Task: estimate the r2SCAN+U result for Ni2FeTaO6 (R3).
Answer: distance to the next valence band of its spin 0.00 eV